DFT results

strained cells' stresses (r2SCAN) run on stannite CuZn2GaSe4 (space group I-42m) finished: longitudinal modulus used as AMSET input = 110 GPa
r2SCAN+rVV10 run on Tl2ReCl6 (space group Fm-3m) finished: absolute value of the spin moment μ_S at the Re site (SOC included) = 1.75 μB
r2SCAN run on La2PdZn3 (space group Pmm2) finished: elastic stiffness C11 = 66.6 GPa, elastic stiffness C12 = 44.6 GPa, elastic stiffness C13 = 53.1 GPa, elastic stiffness C22 = 113 GPa, elastic stiffness C23 = 62.9 GPa, elastic stiffness C33 = 110 GPa
LDA run on (010)-oriented AgCuAu2Sn2 surface (space group Cmme), 19.9 Å thick (remark: doubtful: it includes the strain energy of another functional's geometry) finished: surface energy σ = 1.05 J m-2